RhPd15Bi4 (P4/mmm)
functional: r2SCAN
D(E<sub>F</sub>) with spin-orbit interaction: 0.55 per eV per atom

monoclinic Li<sub>2</sub>PbO<sub>3</sub> (C2/c)
functional: r2SCAN
first-order pressure coefficient of the electronic gap: 33.1 meV/GPa
theoretical slope of E<sub>g</sub> versus the natural logarithm of volume: -2.87 eV
theoretical direct-gap volume deformation potential a<sub>V</sub>: -3.42 eV
bulk modulus: 86.7 GPa

tetragonal Zr<sub>5</sub>Te<sub>4</sub> (I4/m)
functional: r2SCAN
bulk modulus B<sub>0</sub>: 72 GPa

Au6SnSb (Fm-3m)
functional: r2SCAN
mean atomic volume: 19.3 Å³ per atom

CaV2O6·4H2O (P-1)
functional: r2SCAN shifted to the HSE06 gap
direct absorption onset at α = 1 μm⁻¹: 4.72 eV
theoretical absorption onset relative to the band gap: 0.14 eV
direct absorption onset at α = 10 μm⁻¹: 4.73 eV
α at 589 nm (direct transitions only): 0.00 per μm
photovoltaic efficiency limit of a 0.5 μm film from direct optical transitions: 0.0 %

monoclinic ScAlO<sub>3</sub> (P2<sub>1</sub>/m)
functional: r2SCAN
rms displacement of O along the a axis at 298 K: 0.073 angstrom
rms displacement of O along the b axis at 298 K: 0.068 angstrom
root mean square atomic displacement (O, ∥ c, 298 K): 0.074 angstrom

tetragonal CdZn(SCN)<sub>4</sub> (I-4)
functional: r2SCAN shifted to the HSE06 gap
direct absorption onset at α = 1 μm⁻¹: 4.86 eV
theoretical absorption onset relative to the band gap: 0.18 eV
direct absorption onset at α = 10 μm⁻¹: 4.98 eV
α at 589 nm (direct transitions only): 0.00 per μm
photovoltaic efficiency limit of a 0.5 μm film from direct optical transitions: 0.0 %

orthorhombic Mn<sub>3</sub>Ru<sub>4</sub>Ga (Pmmm)
functional: r2SCAN
interband contribution to ε<sub>2</sub> at 3 eV: 24
interband contribution to ε<sub>2</sub> at 5 eV: 9.1

RbKCaCl4 (I4mm)
functional: r2SCAN+rVV10
formation energy relative to the convex hull: 48 meV atom⁻¹
atomisation energy per atom: 3.81 eV/atom
crystal density: 2.28 g/cc

tetragonal CaErIr<sub>2</sub> (P4/mmm), (001) surface
functional: r2SCAN
work function φ: 2.21 eV

hexagonal Nb<sub>4</sub>C<sub>3</sub>S (P6<sub>3</sub>/mmc)
functional: r2SCAN
ρλ along the worst axis: 27.1 ×10⁻¹⁶ Ω m²

SrSnVF6 (P-31c)
functional: r2SCAN+U
first-order pressure coefficient of the electronic gap: -231 meV/GPa
theoretical slope of E<sub>g</sub> versus the natural logarithm of volume: 7.04 eV
theoretical direct-gap volume deformation potential a<sub>V</sub>: 6.41 eV
logarithmic volume derivative of the magnetic moment: 0.00
bulk modulus: 30.5 GPa

wurtzite-stannite copper zinc germanium sulfide (#31)
functional: HSE06 + SOC
undoped electrical conductivity over relaxation time at 900 K: 7.1e-05 ×10¹⁸ per Ω m s

HgCrO4 (Cmcm), holes
functional: HSE06 + SOC
maximum PF/τ at 300 K: 12 ×10¹⁰ W/(m K² s)
maximum PF/τ at 600 K: 30 ×10¹⁰ W/(m K² s)
maximum PF/τ at 900 K: 43 ×10¹⁰ W/(m K² s)

C9H12O5 (P-1)
functional: r2SCAN+rVV10
elastic stiffness constant C<sub>11</sub>: 28.9 GPa
elastic stiffness constant C<sub>12</sub>: 12.4 GPa
elastic stiffness constant C<sub>13</sub>: 7.8 GPa
elastic stiffness constant C<sub>22</sub>: 32.2 GPa
elastic stiffness constant C<sub>23</sub>: 6.3 GPa
elastic stiffness constant C<sub>33</sub>: 23.3 GPa

LiAg2NbSe4 (P-42m)
functional: r2SCAN + SOC
spin splitting of the valence band: 0.00 meV
magnitude of the conduction-band spin splitting: 0.00 meV
conduction-band spin-splitting coefficient α: 0.08 eV Å

orthorhombic Ga<sub>4</sub>AlN<sub>4</sub>Sb (Imm2)
functional: HSE06
N(E) within ~0.4 eV of E<sub>F</sub>: 0.103 states/eV per atom

rhombohedral Ca<sub>3</sub>LaNi<sub>8</sub> (R3m)
functional: r2SCAN
net magnetization: 0.049 T
DOS spin polarization at E<sub>F</sub>: -14 %

rhombohedral TlYGa<sub>2</sub>I<sub>6</sub> (R3)
functional: r2SCAN+rVV10
formation energy relative to the convex hull: 103 meV atom⁻¹
atomisation energy per atom: 3.02 eV/atom
crystal density: 4.82 g/cc
formation energy per atom including spin-orbit coupling: -0.839 eV/atom

tetragonal K<sub>5</sub>Te<sub>3</sub> (I4/m)
functional: r2SCAN+rVV10
formation energy relative to the convex hull: 0.0 meV atom⁻¹
atomisation energy per atom: 2.69 eV/atom
crystal density: 3.24 g/cc
formation energy per atom including spin-orbit coupling: -1.172 eV/atom

monoclinic LaInGeS<sub>4</sub> (P2<sub>1</sub>), Ge-site vacancy (VGe)
functional: r2SCAN+rVV10 with HSE06 band edges
zero-phonon line for electron capture in charge state -1: 1.61 eV
relaxation energy for electron capture in charge state -1: 0.60 eV
average phonon energy for electron capture in charge state -1: 24 meV
lower bound on the Huang–Rhys factor S for electron capture in charge state -1: 24.9
classical energy barrier to non-radiative electron capture by the defect in charge state -1: 0.42 eV
emission peak energy for radiative electron capture in charge state -1: 1.01 eV

monoclinic ZnSeO<sub>3</sub>·H<sub>2</sub>O (P2<sub>1</sub>/c)
functional: r2SCAN and r2SCAN+rVV10
total (electronic + ionic) dielectric constant: 7.0

triclinic C<sub>16</sub>H<sub>14</sub>INS (P-1)
functional: r2SCAN+rVV10
mean net atomic charge of C from Bader analysis: 0.03 e
mean net atomic charge of H from Bader analysis: 0.09 e
mean net atomic charge of N from Bader analysis: -1.29 e
mean net atomic charge of S from Bader analysis: 0.28 e
mean net atomic charge of I from Bader analysis: -0.73 e

tetragonal Ba<sub>4</sub>Mn<sub>2</sub>TaSbO<sub>11</sub>F (I4mm)
functional: HSE06
theoretical E<sub>gap</sub>: 0.00 eV

glassy N-Si (42.9 at.% Si, balance N), In substituting for Si (InSi), avg. over sites
functional: HSE06
remark: this method failed its lab check in oxides; a learned potential made the glass; only 2 of 6 sites gave a value
effective correlation energy U for charge state -2: -0.50 eV

orthorhombic K<sub>2</sub>PdS<sub>2</sub> (Immm), (011) surface, K termination above S, from the bulk band edges
functional: r2SCAN
surface ionization energy: 3.47 eV

glassy Hf<sub>0.6</sub>Nb<sub>0.26</sub>Zr<sub>0.08</sub>Ge<sub>0.06</sub>O<sub>2.13</sub>
functional: r2SCAN
remark: a learned potential made the glass
zero-frequency dielectric constant: 17.943

high-temperature BaSiO<sub>3</sub>
functional: r2SCAN
rms displacement of Ba along the a axis at 298 K: 0.091 angstrom
rms displacement of Ba along the b axis at 298 K: 0.102 angstrom
root mean square atomic displacement (Ba, ∥ c, 298 K): 0.111 angstrom
rms displacement of Si along the a axis at 298 K: 0.075 angstrom
rms displacement of Si along the b axis at 298 K: 0.085 angstrom
root mean square atomic displacement (Si, ∥ c, 298 K): 0.086 angstrom

rhombohedral ordered ZrW<sub>0.5</sub>Mo<sub>1.5</sub> (R-3m), neutral W-on-Mo antisite defect (WMo), 24-atom supercell, elemental reference states
functional: vdW-DF3-opt1
remark: doubtful: it includes the strain energy of another functional's geometry
defect formation energy: -0.02 eV

monoclinic Sr<sub>2</sub>Zn(OH)<sub>6</sub> (P2<sub>1</sub>/c), p-type transport
functional: HSE06 + SOC
maximum PF/τ at 300 K: 7.6 ×10¹⁰ W/(m K² s)

triclinic C<sub>14</sub>H<sub>16</sub>N<sub>6</sub>NiO<sub>4</sub>S<sub>2</sub> (P-1)
functional: r2SCAN+rVV10
depth of the other spin channel's band edge below the valence band maximum: 0.07 eV
spin splitting between the conduction band edges: 0.00 eV

La3AuSi3 (Imm2)
functional: r2SCAN
crystal density: 6.62 g/cc
energy relative to competing phases: 28 meV atom⁻¹
atomisation energy per atom: 5.01 eV/atom
electronic DOS g(E<sub>F</sub>): 0.47 per eV per atom